Calculated properties

Formula, Method, Result
α-Bi2Ti4O11(100)/tetragonal Sr2TiO4(001) junction, r2SCAN+rVV10 with HSE06 band edges, Ev(Bi2Ti4O11) - Ev(Sr2TiO4) -0.85 eV; Ec(Bi2Ti4O11) - Ec(Sr2TiO4) -0.83 eV
cubic Li2Se(110)/trigonal SiO2(01-11) junction, r2SCAN+rVV10 with HSE06 band edges, Ev(Li2Se) - Ev(SiO2) 3.37 eV; Ec(Li2Se) - Ec(SiO2) -0.82 eV